Computed values

Ba4Zr3O10 [I4/mmm] by r²SCAN → cell volume V 535.2 Å³, number of formula units Z 2
Si$_{3}$CGe$_{2}$ [Imm2, orthorhombic] by GFN1-xTB (tight binding) → cell volume V 218.7 Å³, number of atoms in the cell 12, volume per atom 18.23 Å³
barium yttrium titanium oxide (BaY$_{2}$TiO$_{6}$) [Pnma, orthorhombic] by r²SCAN → cell volume V (40 atoms) 597.2 Å³
intermetallic RuNiCu [P3m1, trigonal] by SevenNet-0 (machine-learned potential) → cell volume V 36.94 Å³, number of atoms in the cell 3, volume per atom 12.31 Å³
RbCr2O4 [P21/m] by GGA-PBE → cell volume V (Z = 2) 200.3 Å³
intermetallic HfAu$_{3}$ [Pmmn, orthorhombic] by r2SCAN+D3 → cell volume V 141.5 Å³, number of formula units Z 2
rock-salt tantalum carbide [Fm$\bar{3}$m, cubic] by GGA-PBE → cell volume V 89.68 Å³, number of atoms in the cell 8, volume per atom 11.21 Å³
scandium monosilicide (ScSi) [Pnma, orthorhombic] by GGA-PBEsol → cell volume V (8 atoms) 140.9 Å³